DFT results

formula; space group; functional; estimated depth of Ce³⁺'s 5d level below the conduction band [eV]
BaY₂SiO₃N₂; I4cm; PBEsol, at the ground state's structure; 0.51